DFT results

Q: What does r²SCAN give for monoclinic Bi₂(O₂)F₆ [No. 14]?
A: The ⟨V_Bader⟩(Bi) is 17.4 Å³, the ⟨V_Bader⟩(O) is 14.0 Å³ and the ⟨V_Bader⟩(F) is 14.7 Å³.

Task: estimate the r²SCAN result for tetragonal NdMnPO [No. 129].
Answer: ⟨V_Bader⟩(Nd) 17.7 Å³, ⟨V_Bader⟩(Mn) 12.7 Å³, ⟨V_Bader⟩(P) 26.4 Å³ and ⟨V_Bader⟩(O) 13.1 Å³

Q: What does r²SCAN give for CaPt3As [P4/nmm]?
A: The ⟨V_Bader⟩(Ca) is 12.9 Å³, the ⟨V_Bader⟩(Pt) is 21.1 Å³ and the ⟨V_Bader⟩(As) is 16.3 Å³.

Q: What does r2SCAN+rVV10 give for triclinic C₂₉H₂₉NO₈S₂ [No. 1]?
A: The ⟨V_Bader⟩(C) is 10.0 Å³, the ⟨V_Bader⟩(H) is 6.5 Å³, the ⟨V_Bader⟩(O) is 17.6 Å³, the ⟨V_Bader⟩(N) is 10.6 Å³ and the ⟨V_Bader⟩(S) is 5.6 Å³.

Task: estimate the r2SCAN+rVV10 result for monoclinic Na₂USn₂S₆ [No. 12].
Answer: ⟨V_Bader⟩(Na) 9.4 Å³, ⟨V_Bader⟩(U) 17.7 Å³, ⟨V_Bader⟩(Sn) 21.5 Å³ and ⟨V_Bader⟩(S) 31.7 Å³

Task: estimate the r2SCAN+U result for monoclinic LiMoF₆ [No. 12].
Answer: ⟨V_Bader⟩(Li) 3.0 Å³, ⟨V_Bader⟩(Mo) 8.9 Å³ and ⟨V_Bader⟩(F) 15.4 Å³

Task: estimate the r²SCAN result for orthorhombic Sc₄PdC₂ [No. 63].
Answer: ⟨V_Bader⟩(Sc) 11.4 Å³, ⟨V_Bader⟩(Pd) 30.1 Å³ and ⟨V_Bader⟩(C) 18.9 Å³

Task: estimate the r²SCAN result for monoclinic MnFe₃Te₄ [No. 8].
Answer: ⟨V_Bader⟩(Fe) 15.7 Å³, ⟨V_Bader⟩(Mn) 14.3 Å³ and ⟨V_Bader⟩(Te) 38.8 Å³